First-principles data

Al3BN4 (P-43m, no. 215), (110) biaxial strain, ε = +0.5%
functional: HSE06+BSE
refractive index at 589 nm including excitonic effects: 2.225

InAl2BN4 (P-42m, no. 111), under 10 GPa pressure
functional: HSE06+BSE
refractive index at 589 nm including excitonic effects: 2.397